Calculated properties

a TiN(100)/MoSi2(101) junction, fit 4 was studied in r2SCAN+rVV10, where its work of separation equals 1.71 J/m², its shortest distance across equals 1.95 Å and its contact potential equals -2.29 eV.
Within r2SCAN+rVV10, Al(111) on a Sr-terminated SrSnO3(010) substrate (remark: this method failed its lab check) is found to have a work of separation of 1.05 J/m², a work of adhesion (at most twice the metal's surface energy) of 1.05 J/m² and a contact angle of 89 degrees.
Within r2SCAN+rVV10, a Co2MnGa(110)/LaPt2(110) junction is found to have a work of separation of 3.17 J/m², a shortest distance across of 2.54 Å and a contact potential of 1.48 eV.
Within r2SCAN+rVV10, P63/mcm Ti5Si3(10-10) on Fd-3m HfMo2(110) is found to have a work of separation of 5.42 J/m², a shortest distance across of 2.41 Å and a contact potential of -0.104 eV.
a KTbS2(0001)/SrV2O6(100) junction was studied in r2SCAN+rVV10, where its work of separation equals 0.32 J/m², its shortest distance across equals 2.76 Å and its interface dipole equals -3.89 eV.
Within r2SCAN+rVV10, a TaRu(101)/Pd(110) junction is found to have a work of separation of 4.80 J/m², a shortest distance across of 2.41 Å and a contact potential of -0.31 eV.
a CrB(010)/TaSi2(0001) junction, fit 2 was studied in r2SCAN+rVV10, where its work of separation equals 5.04 J/m², its shortest distance across equals 2.31 Å and its contact potential equals 0.0691 eV.
Within r2SCAN+rVV10, Amm2 BaTiO3(100) on R-3m LaCuO2(01-12) is found to have a work of separation of 1.61 J/m², a shortest distance across of 1.84 Å and an interface dipole of 0.644 eV.
Within r2SCAN+rVV10, a MgCO3(10-14)/rhombohedral Ga2O3(10-11) junction is found to have a work of separation of 0.898 J/m², a shortest distance across of 1.84 Å and an interface dipole of -0.932 eV.
Within r2SCAN+rVV10, an AlAs(110)/K2Se(110) junction is found to have a work of separation of 0.69 J/m², a shortest distance across of 2.43 Å and an interface dipole of 2.56 eV.
Within r2SCAN+rVV10, a NbRu(101)/NbRuSb(110) junction (remark: this method failed a lab check: work of separation) is found to have a work of separation of 4.25 J/m².
an Ag(100)/monoclinic HfO2(11-1) junction was studied in r2SCAN+rVV10 (remark: this method failed a lab check: work of separation), where its work of separation equals 0.791 J/m².
a CaCd2As2(0001)/Bi2Te3(0001) junction was studied in r2SCAN+rVV10, where its work of separation equals 0.46 J/m² and its shortest distance across equals 3.01 Å.
Cr(110) on a PbF2(111) substrate was studied in r2SCAN+rVV10 (remark: this method failed a lab check: a work of adhesion's change between two substrates), where its work of separation equals 1.26 J/m², its work of adhesion (at most twice the metal's surface energy) equals 1.26 J/m² and its contact angle equals 127 degrees.
a CdSnP2(110)/AlInAs2(100) [zincblende (110)] junction was studied in r2SCAN+rVV10, where its work of separation equals 1.75 J/m², its shortest distance across equals 2.35 Å and its interface dipole equals -0.0422 eV.
an Ar(110)/CdTe(110) junction was studied in r2SCAN+rVV10, where its work of separation equals 0.09 J/m², its shortest distance across equals 3.35 Å and its interface dipole equals -0.24 eV.